K2Cd2Te2Se [#12]
functional: r2SCAN+rVV10
volume of the conventional unit cell (14 atoms): 475.2 Å³

Ti2MoPd intermetallic [#123]
functional: vdW-DF3-opt1
volume of the conventional unit cell: 61.32 Å³
number of formula units Z: 1